Crystal & Space group & Theory & Remark & Result \\
\hline
cotunnite-type barium bromide & - & GGA-PBE & - & volume of the conventional unit cell (Z = 4) 436.0 Å³ \\
GaAlNSb & Pmm2, orthorhombic & GGA-PBEsol & - & unit cell volume (Z = 1) 73.00 Å³ \\
Ti$_{4}$BN$_{2}$ & Cmcm, orthorhombic & r2SCAN meta-GGA & - & volume of the conventional unit cell (Z = 4) 309.4 Å³ \\
CaZr8Mo4Sn3B20 & R-3m & r2SCAN meta-GGA & - & cell volume (hexagonal axes) 2631 Å³; number of atoms in the cell 216 \\
wurtzite cadmium sulfide & P6$_{3}$mc, hexagonal & Stillinger-Weber (force field) & - & volume of the conventional unit cell (Z = 2) 99.33 Å³ \\
Ta2Mn & I4/mmm & r2SCAN meta-GGA & - & conventional cell volume 92.95 Å³; number of atoms in the cell 6 \\
Ba$_{2}$CoAgN$_{2}$ & Pmmm, orthorhombic & HSE06 hybrid DFT & - & unit-cell volume 124.6 Å³; number of atoms in the cell 6 \\
TlCaI3 & R3c & GGA-PBE & - & volume of the unit cell (hexagonal axes) 1349 Å³; number of formula units Z 6; volume per atom 44.96 Å³ \\
Cu$_{2}$HgSiO$_{4}$ & Pmn2$_{1}$, orthorhombic & SG4 & - & volume of the unit cell (16 atoms) 189.3 Å³ \\
B-phase vanadium dioxide & - & r2SCAN meta-GGA & - & cell volume V (Z = 8) 270.5 Å³; volume per atom 11.27 Å³ \\
CaTiSi$_{2}$O$_{7}$·3H$_{2}$O & P1, triclinic & r2SCAN meta-GGA & - & unit cell volume 381.2 Å³; number of formula units Z 2; volume per atom 9.530 Å³ \\
Ti$_{3}$Nb$_{3}$Al$_{2}$C$_{4}$ & P-3m1, trigonal & HSE06 hybrid DFT & - & cell volume V 154.7 Å³; number of formula units Z 1 \\
RbLa2Cl8 & Cmmm & r2SCAN+rVV10 & - & volume of the conventional unit cell 645.9 Å³; number of atoms in the cell 22 \\
AgGaSnSe4 & I-4 & PET-OMat-S (machine-learned potential) & - & cell volume 398.7 Å³; number of atoms in the cell 14; volume per atom 28.48 Å³ \\
Na2TlCl3 & Immm & HSE06 hybrid DFT & - & unit cell volume 324.3 Å³; number of atoms in the cell 12 \\
CoIn$_{2}$ & I4/mcm, tetragonal & GGA-PBEsol & - & unit cell volume 219.0 Å³; number of atoms in the cell 12; volume per atom 18.25 Å³ \\
RuAuZn$_{2}$ & P4/mmm, tetragonal & r2SCAN meta-GGA & - & unit cell volume (4 atoms) 57.08 Å³ \\
Sn$_{3}$Ge$_{5}$Se$_{8}$ & Cm, monoclinic & PET-MAD-S 1.6 (machine-learned potential) & doubtful: it relaxed to a cell whose proportions differ from the given one's by over 8% & cell volume V 813.0 Å³; number of atoms in the cell 32 \\
Pd$_{6}$SnSb & P4/mmm, tetragonal & r2SCAN meta-GGA & - & unit cell volume (Z = 1) 129.1 Å³ \\
Bi(HCO$_{2}$)$_{3}$ & R3m, rhombohedral & r2SCAN meta-GGA & - & unit cell volume (hexagonal axes) 395.1 Å³; number of atoms in the cell 39 \\
BaTiF$_{5}$ & P2$_{1}$2$_{1}$2$_{1}$, orthorhombic & r2SCAN meta-GGA & - & cell volume 409.6 Å³; number of formula units Z 4; volume per atom 14.63 Å³ \\
MoFeNi2 & Pmmm & GGA-PBEsol & - & unit cell volume 46.80 Å³; number of atoms in the cell 4 \\
Sr$_{8}$Rh$_{2}$P & C2/m, monoclinic & r2SCAN meta-GGA & - & volume of the conventional unit cell 876.5 Å³; number of formula units Z 2; volume per atom 39.84 Å³ \\
Mo$_{2}$Pb$_{3}$Sb & Fmm2, orthorhombic & GGA-PBEsol & - & conventional cell volume 520.4 Å³; number of atoms in the cell 24 \\